[DD-RSH-CAM, as a correction to r2SCAN] Cd1 Mg3 S4(110) (P-43m, No. 215): surface electron affinity χ calculated with DD-RSH-CAM = 2.99 eV, IP (DD-RSH-CAM, most stable surface) = 7.71 eV